We ran DFT-r2SCAN on Dy2RuB6 (space group Pbam) and found that its absorption of a small sphere in water (400 to 700 nm) is 11 μm²/μm³ and its absorption of a small sphere in water (700 to 1350 nm) is 3.0 μm²/μm³.

We ran DFT-r2SCAN on PdRuO4 (space group Cmmm) and found that its absorption of a small sphere in water (400 to 700 nm) is 16 μm²/μm³ and its absorption of a small sphere in water (700 to 1350 nm) is 5.2 μm²/μm³.

When YNbB4 (space group Immm) is calculated with DFT-r2SCAN, the absorption of a small sphere in water (400 to 700 nm) is 17 μm²/μm³ and the absorption of a small sphere in water (700 to 1350 nm) is 5.3 μm²/μm³.

When HfTa5W6 (space group Immm) is calculated with DFT-r2SCAN, the absorption of a small sphere in water (400 to 700 nm) is 15 μm²/μm³ and the absorption of a small sphere in water (700 to 1350 nm) is 4.6 μm²/μm³.

We ran DFT-r2SCAN on Sc2Fe3Sn (space group P63/mmc) and found that its absorption of a small sphere in water (400 to 700 nm) is 16 μm²/μm³ and its absorption of a small sphere in water (700 to 1350 nm) is 3.9 μm²/μm³.

When Ti5Co2 (space group C2/c) is calculated with DFT-r2SCAN, the absorption of a small sphere in water (400 to 700 nm) is 9.9 μm²/μm³ and the absorption of a small sphere in water (700 to 1350 nm) is 3.7 μm²/μm³.

We ran r²SCAN+rVV10 on La2AsBr2 (space group P-3m1) and found that its absorption of a small sphere in water (400 to 700 nm) is 10 μm²/μm³ and its absorption of a small sphere in water (700 to 1350 nm) is 16 μm²/μm³.

When VRuRhGa (space group P4mm) is calculated with DFT-r2SCAN, the absorption of a small sphere in water (400 to 700 nm) is 7.7 μm²/μm³ and the absorption of a small sphere in water (700 to 1350 nm) is 3.7 μm²/μm³.

We ran DFT-r2SCAN on Sr3La3Au4 (space group Amm2) and found that its absorption of a small sphere in water (400 to 700 nm) is 40 μm²/μm³ and its absorption of a small sphere in water (700 to 1350 nm) is 6.0 μm²/μm³.

When MnTiN2 (space group I4_1/amd) is calculated with DFT-r2SCAN, the absorption of a small sphere in water (400 to 700 nm) is 24 μm²/μm³ and the absorption of a small sphere in water (700 to 1350 nm) is 9.6 μm²/μm³.

When Rh3Pt4 (space group Immm) is calculated with DFT-r2SCAN, the absorption of a small sphere in water (400 to 700 nm) is 8.6 μm²/μm³ and the absorption of a small sphere in water (700 to 1350 nm) is 1.7 μm²/μm³.

When Sr3Fe2TiO9 (space group P4/mmm) is calculated with r²SCAN+U, the absorption of a small sphere in water (400 to 700 nm) is 12 μm²/μm³ and the absorption of a small sphere in water (700 to 1350 nm) is 12 μm²/μm³.

We ran DFT-r2SCAN on Nb3Se4 (space group P6_3/m) and found that its absorption of a small sphere in water (400 to 700 nm) is 12 μm²/μm³ and its absorption of a small sphere in water (700 to 1350 nm) is 3.5 μm²/μm³.

When CaMgNi (space group P-62m) is calculated with DFT-r2SCAN, the absorption of a small sphere in water (400 to 700 nm) is 19 μm²/μm³ and the absorption of a small sphere in water (700 to 1350 nm) is 4.6 μm²/μm³.

We ran DFT-r2SCAN on La6CuAg5 (space group Cmmm) and found that its absorption of a small sphere in water (400 to 700 nm) is 27 μm²/μm³ and its absorption of a small sphere in water (700 to 1350 nm) is 7.6 μm²/μm³.

When La8GaAl2 (space group C2/m) is calculated with DFT-r2SCAN, the absorption of a small sphere in water (400 to 700 nm) is 14 μm²/μm³ and the absorption of a small sphere in water (700 to 1350 nm) is 4.0 μm²/μm³.

We ran DFT-r2SCAN on CaPd2Ge2 (space group I4/mmm) and found that its absorption of a small sphere in water (400 to 700 nm) is 29 μm²/μm³ and its absorption of a small sphere in water (700 to 1350 nm) is 6.9 μm²/μm³.

We ran r²SCAN+rVV10 on AuTeSe4 (space group C2/m) and found that its absorption of a small sphere in water (400 to 700 nm) is 12 μm²/μm³ and its absorption of a small sphere in water (700 to 1350 nm) is 4.3 μm²/μm³.

When ZrNbSe4 (space group P2/m) is calculated with r²SCAN+rVV10, the absorption of a small sphere in water (400 to 700 nm) is 18 μm²/μm³ and the absorption of a small sphere in water (700 to 1350 nm) is 7.0 μm²/μm³.

When Y4P2SeS (space group P2/m) is calculated with DFT-r2SCAN, the absorption of a small sphere in water (400 to 700 nm) is 8.9 μm²/μm³ and the absorption of a small sphere in water (700 to 1350 nm) is 29 μm²/μm³.

When Y2Cu3Au (space group Imm2) is calculated with DFT-r2SCAN, the absorption of a small sphere in water (400 to 700 nm) is 28 μm²/μm³ and the absorption of a small sphere in water (700 to 1350 nm) is 4.9 μm²/μm³.

When Hf6NiIr5 (space group Immm) is calculated with DFT-r2SCAN, the absorption of a small sphere in water (400 to 700 nm) is 17 μm²/μm³ and the absorption of a small sphere in water (700 to 1350 nm) is 6.1 μm²/μm³.

We ran DFT-r2SCAN on Y5PdAl4 (space group P4/mmm) and found that its absorption of a small sphere in water (400 to 700 nm) is 14 μm²/μm³ and its absorption of a small sphere in water (700 to 1350 nm) is 3.9 μm²/μm³.

We ran DFT-r2SCAN on Ti4Co5Ni (space group P4/mmm) and found that its absorption of a small sphere in water (400 to 700 nm) is 8.1 μm²/μm³ and its absorption of a small sphere in water (700 to 1350 nm) is 4.7 μm²/μm³.